AcAgSn [#194] | r²SCAN | ΔH_f: -0.7 eV atom⁻¹
CuCdPS4 [I-4] | r²SCAN | ΔH_f: -0.5 eV atom⁻¹
GaAl2N2As [I-4m2] | PBEsol+D3(BJ) (remark: doubtful: it includes the strain energy of another functional's geometry) | ΔH_f: -0.5 eV atom⁻¹
LiSrPo3 [#20] | r2SCAN+rVV10 | ΔH_f: -0.9 eV atom⁻¹